Simulation summary

- TiRh5In4 in P4/mmm: r2SCAN meta-GGA hull distance 12 meV per atom, cohesive energy 4.75 eV per atom, density of states at the Fermi level 0.47 per eV per atom, Sommerfeld constant without mass enhancement 11.1 mJ/(mol K²), D_calc 10.51 g/cc
- Ni5 Zn1 in R32: PBEsol+DMFT Sommerfeld coefficient 82.26 mJ/(mol K²)
- Cd1 Cs1 F6 Rb2 in P-1: r2SCAN meta-GGA hull distance 50 meV per atom, cohesive energy 3.35 eV per atom, density of states at the Fermi level 0.67 per eV per atom, Sommerfeld constant without mass enhancement 15.7 mJ/(mol K²), D_calc 4.12 g/cc
- Pd9 Sc5 Si7 in P-6: r2SCAN meta-GGA hull distance 0.0 meV per atom, cohesive energy 5.22 eV per atom, density of states at the Fermi level 0.29 per eV per atom, Sommerfeld constant without mass enhancement 14.3 mJ/(mol K²), D_calc 6.86 g/cc
- Be5 Ti1 in P6/mmm: PBEsol+DMFT Sommerfeld coefficient 6.282 mJ/(mol K²)
- As6 Ba1 Pb8 in R-3: r2SCAN+rVV10 hull distance 16 meV per atom, cohesive energy 3.31 eV per atom, density of states at the Fermi level 0.03 per eV per atom, Sommerfeld constant without mass enhancement 1.1 mJ/(mol K²), D_calc 8.19 g/cc, formation energy per atom including spin-orbit coupling -0.235 eV per atom
- Mg4 Pt1 Rh1 Sn2 in P-6m2: r2SCAN meta-GGA hull distance 0.0 meV per atom, cohesive energy 3.61 eV per atom, density of states at the Fermi level 0.16 per eV per atom, Sommerfeld constant without mass enhancement 3.12 mJ/(mol K²), D_calc 6.79 g/cc, formation energy per atom including spin-orbit coupling -0.545 eV per atom
- Mn1 Ti2 Zr1 in Immm: r2SCAN meta-GGA hull distance 54 meV per atom, cohesive energy 4.58 eV per atom, density of states at the Fermi level 0.63 per eV per atom, Sommerfeld constant without mass enhancement 5.96 mJ/(mol K²), D_calc 6.00 g/cc
- Ir1 Ru5 Zr6 in Immm: r2SCAN meta-GGA hull distance 17 meV per atom, cohesive energy 6.81 eV per atom, density of states at the Fermi level 0.40 per eV per atom, Sommerfeld constant without mass enhancement 11.4 mJ/(mol K²), D_calc 9.91 g/cc, formation energy per atom including spin-orbit coupling -0.745 eV per atom
- PtCo3Al in Imm2: PBEsol+DMFT Sommerfeld coefficient 66.85 mJ/(mol K²)
- Bi1 Ni3 in Fmmm: PBEsol+DMFT Sommerfeld coefficient 12.692 mJ/(mol K²)
- spinel ZnGa₂O₄: r2SCAN, quasi-harmonic to first order, at constant pressure, with the electrons' part, if any CP (r²SCAN, T = 300 K) 133.0 J/(mol K)
- Nd2Ru2GeSi in P4mm, at 4 GPa: PBEsol+DMFT Sommerfeld coefficient 10.554 mJ/(mol K²)
- NiAs-type IrSn: DFT (PBEsol) S at 298.15 K 79.36 J/(mol K)
- Cr1 W1 in Imma: PBEsol+DMFT Sommerfeld coefficient 3.350 mJ/(mol K²)
- Cr3 Ru1 V4 in Pmmm: PBEsol+DMFT Sommerfeld coefficient 12.040 mJ/(mol K²)
- Ga1 Ir4 La2 Sb3 in P-4m2: r2SCAN meta-GGA hull distance 21 meV per atom, cohesive energy 5.47 eV per atom, density of states at the Fermi level 0.54 per eV per atom, Sommerfeld constant without mass enhancement 12.8 mJ/(mol K²), D_calc 11.72 g/cc, formation energy per atom including spin-orbit coupling -0.766 eV per atom
- CaLaPTe in R3m: PET-OMAD-S (machine-learned potential) S at 298.15 K 149.56 J/(mol K)
- Co3 Cu1 S8 Sn2 in Imm2: r2SCAN meta-GGA constant-volume heat capacity at 50 K 59 J/(mol K), constant-volume heat capacity at 100 K 160 J/(mol K), constant-volume heat capacity at 200 K 273 J/(mol K), constant-volume heat capacity at 298 K 311 J/(mol K), constant-volume heat capacity at 600 K 339 J/(mol K), constant-volume heat capacity at 1000 K 346 J/(mol K)
- Al3 La6 Se14 in P3: r2SCAN+rVV10 hull distance 32 meV per atom, cohesive energy 5.10 eV per atom, density of states at the Fermi level 0.33 per eV per atom, Sommerfeld constant without mass enhancement 17.9 mJ/(mol K²), D_calc 5.58 g/cc
- Ag3 Cl6 K1 in Cmmm: r2SCAN+rVV10 hull distance 34 meV per atom, cohesive energy 2.78 eV per atom, density of states at the Fermi level 0.35 per eV per atom, Sommerfeld constant without mass enhancement 8.3 mJ/(mol K²), D_calc 3.81 g/cc
- Al1 F3 in P6₃22: r2SCAN, harmonic upper bound over lower bound of the lowest forbidden phonon frequency range (DFT-r2SCAN, 1 if there is none) 1, phonon zero-point energy computed with the r2SCAN functional 73.4 meV per atom, vibrational entropy S_vib at 298 K (r2SCAN) 60.4 J/(mol K) [experimental value: Al1 F3 (hexagonal, R-3c): standard entropy 66.4 J/(mol K) (298 K)]
- Ni3 Pd1 Si8 in Pm-3m: DFT (PBEsol) orientation-averaged linear thermal expansion coefficient αL(300 K) 10.08 ppm/°C, mean Gruneisen parameter ⟨γ⟩ (300 K) 1.724, heat capacity Cp at 300 K 268.0 J/(mol K), S at 298.15 K 281.3 J/(mol K)
- Cr5 Pt3 in Cmmm: r2SCAN meta-GGA hull distance 23 meV per atom, cohesive energy 4.64 eV per atom, density of states at the Fermi level 0.51 per eV per atom, Sommerfeld constant without mass enhancement 9.68 mJ/(mol K²), D_calc 12.24 g/cc, formation energy per atom including spin-orbit coupling -0.328 eV per atom
- Ba1 Cu3 Ni2 in P6/mmm, double counting: fixed, bands: pbesol, kelvin: 600: PBEsol+DMFT at 600 K with a fixed double counting relative DMFT spectral weight of the magnetic ions at the poorer gap edge (taken as 0 for no gap or a gap set by a wide band) 0.00 %, electronic heat capacity coefficient by DMFT 7.08 mJ/(mol K²)
- YSc2Pt in Cmcm: r2SCAN meta-GGA hull distance 44 meV per atom, cohesive energy 5.21 eV per atom, density of states at the Fermi level 1.32 per eV per atom, Sommerfeld constant without mass enhancement 12.44 mJ/(mol K²), D_calc 6.50 g/cc, formation energy per atom including spin-orbit coupling -0.751 eV per atom
- In2 La1 Pd4 in I4/mmm: r2SCAN meta-GGA hull distance 0.0 meV per atom, cohesive energy 4.34 eV per atom, density of states at the Fermi level 0.44 per eV per atom, Sommerfeld constant without mass enhancement 7.21 mJ/(mol K²), D_calc 9.78 g/cc
- TbMoO4F in P21/c: r2SCAN meta-GGA vibrational entropy S_vib at T = 50 K 12.6 J/(mol K), vibrational entropy S_vib at T = 100 K 43.4 J/(mol K), vibrational entropy S_vib at T = 200 K 105.0 J/(mol K), vibrational entropy S_vib at T = 298 K 154.0 J/(mol K), vibrational entropy S_vib at T = 600 K 258.3 J/(mol K), vibrational entropy S_vib at T = 1000 K 342.3 J/(mol K)
- Au2 Sn1 Y2 in P4₂/mnm: r2SCAN meta-GGA hull distance 40 meV per atom, cohesive energy 4.59 eV per atom, density of states at the Fermi level 0.33 per eV per atom, Sommerfeld constant without mass enhancement 3.95 mJ/(mol K²), D_calc 9.82 g/cc, formation energy per atom including spin-orbit coupling -0.945 eV per atom
- Al4 Rh3 Ru1 in Pmmm: r2SCAN meta-GGA hull distance 0.0 meV per atom, cohesive energy 5.72 eV per atom, density of states at the Fermi level 0.17 per eV per atom, Sommerfeld constant without mass enhancement 3.12 mJ/(mol K²), D_calc 8.15 g/cc
- Al4 Hf1 La1 Ni2 in Amm2: r2SCAN meta-GGA hull distance 112 meV per atom, cohesive energy 4.77 eV per atom, density of states at the Fermi level 0.40 per eV per atom, Sommerfeld constant without mass enhancement 7.60 mJ/(mol K²), D_calc 6.50 g/cc, formation energy per atom including spin-orbit coupling -0.525 eV per atom
- Ga4 Ir2 Y1 Zr1 in Amm2: r2SCAN meta-GGA hull distance 51 meV per atom, cohesive energy 5.21 eV per atom, density of states at the Fermi level 0.55 per eV per atom, Sommerfeld constant without mass enhancement 10.32 mJ/(mol K²), D_calc 10.09 g/cc, formation energy per atom including spin-orbit coupling -0.783 eV per atom